r2SCAN, against HSE06's band edges predicts that interstitial H in Cd3ZnTe4 in I-42m has a donor ionisation energy (E_C − E_D) of 0.52 eV, a min(E_T − E_V, E_C − E_T) for the deepest defect level of 0.52 eV, an acceptor level above the VBM of 1.12 eV and a defect formation energy of interstitial hydrogen in the +1 charge state for E_F at the top of the valence band of 1.01 eV.
r2SCAN, against HSE06's band edges predicts that a P substitutional on F in magnesium fluoride in Pa3̄ has a donor ionisation energy (E_C − E_D) of 4.03 eV, an acceptor level above the VBM of 6.35 eV, a min(E_T − E_V, E_C − E_T) for the deepest defect level of 4.03 eV, a defect-related photoluminescence (PL) peak energy of 1.73 eV and a classical barrier for nonradiative carrier capture of 0.21 eV.
r2SCAN+rVV10, against HSE06's band edges predicts that a Bi substitutional on Te in Ag₂CdSiTeSe₃ in Cm has a donor ionisation energy (E_C − E_D) of 0.94 eV, an acceptor level above the VBM of 0.99 eV and a min(E_T − E_V, E_C − E_T) for the deepest defect level of 0.27 eV.
r2SCAN, against HSE06's band edges gives interstitial Cl in Zn2TaN3 in Cmc21 a donor ionisation energy (E_C − E_D) of 1.89 eV, an acceptor level above the VBM of 1.75 eV and a min(E_T − E_V, E_C − E_T) for the deepest defect level of 1.75 eV.
r2SCAN, against HSE06's band edges gives a Cu substitutional on Mg in wurtzite-derived Mg₂PN₃ a donor ionisation energy (E_C − E_D) of 4.55 eV, an acceptor level above the VBM of 1.80 eV and a min(E_T − E_V, E_C − E_T) for the deepest defect level of 1.80 eV.
r2SCAN, against HSE06's band edges predicts that an Al substitutional on P in MgBeSi₂P₄ in I4̄ has a donor ionisation energy (E_C − E_D) of 1.13 eV and a min(E_T − E_V, E_C − E_T) for the deepest defect level of 0.84 eV.
r2SCAN, against HSE06's band edges gives interstitial Ni in InAlN2 in Pmc21 a donor ionisation energy (E_C − E_D) of 0.52 eV and a min(E_T − E_V, E_C − E_T) for the deepest defect level of 1.02 eV.
r2SCAN+rVV10, against HSE06's band edges gives a H interstitial defect in Mg₂SnSe₂I₂ in R3̄m a donor ionisation energy (E_C − E_D) of 1.17 eV, an acceptor level above the VBM of 0.52 eV, a min(E_T − E_V, E_C − E_T) for the deepest defect level of 0.52 eV and a defect formation energy of interstitial hydrogen in the +1 charge state for E_F at the top of the valence band of 1.44 eV.
r2SCAN, against HSE06's band edges gives a H interstitial defect in Ag₂GeS₃ in Cmc2₁ a donor ionisation energy (E_C − E_D) of 0.30 eV, an acceptor level above the VBM of 1.33 eV, a min(E_T − E_V, E_C − E_T) for the deepest defect level of 0.30 eV and a defect formation energy of interstitial hydrogen in the +1 charge state for E_F at the top of the valence band of 0.26 eV.
r2SCAN, against HSE06's band edges predicts that a C interstitial defect in Cu₂CdGeSeS₃ in Cm has a donor ionisation energy (E_C − E_D) of 0.79 eV and a min(E_T − E_V, E_C − E_T) for the deepest defect level of 0.62 eV.
r2SCAN, against HSE06's band edges predicts that interstitial H in Cu2ZnSiSe4 in I-4 has a donor ionisation energy (E_C − E_D) of 1.04 eV, a min(E_T − E_V, E_C − E_T) for the deepest defect level of 0.89 eV, an acceptor level above the VBM of 0.89 eV and a defect formation energy of interstitial hydrogen in the +1 charge state for E_F at the top of the valence band of 1.08 eV.
r2SCAN, against HSE06's band edges gives a Mg interstitial defect in Cu₂HgSiTeS₃ in Cm a donor ionisation energy (E_C − E_D) of 0.32 eV and a min(E_T − E_V, E_C − E_T) for the deepest defect level of 0.32 eV.
r2SCAN, against HSE06's band edges gives interstitial H in LiNbO2 in P63/mmc a donor ionisation energy (E_C − E_D) of 0.86 eV, an acceptor level above the VBM of 1.93 eV and a min(E_T − E_V, E_C − E_T) for the deepest defect level of 0.86 eV.
r2SCAN, against HSE06's band edges gives a P substitutional on S in In₄GeS₄ in Pa3̄ a donor ionisation energy (E_C − E_D) of 0.89 eV, a min(E_T − E_V, E_C − E_T) for the deepest defect level of 0.89 eV and a depth of the impurity acceptor level above the top of the valence band of 1.34 eV.
r2SCAN, against HSE06's band edges predicts that a F interstitial defect in Cd₄SeS₃ in Pmn2₁ has a donor ionisation energy (E_C − E_D) of 1.48 eV, an acceptor level above the VBM of 0.52 eV and a min(E_T − E_V, E_C − E_T) for the deepest defect level of 0.52 eV.
r2SCAN, against HSE06's band edges predicts that a H interstitial defect in Al₂SiTe in I4̄2d has a donor ionisation energy (E_C − E_D) of 0.78 eV, an acceptor level above the VBM of 0.82 eV, a min(E_T − E_V, E_C − E_T) for the deepest defect level of 0.78 eV and a defect formation energy of interstitial hydrogen in the +1 charge state for E_F at the top of the valence band of 0.62 eV.